DFT results

formula, space group, functional, bulk modulus [GPa]
tetragonal Ti2VCN2, "I4mm, No. 107", PET-OMAD-S (machine-learned potential), 270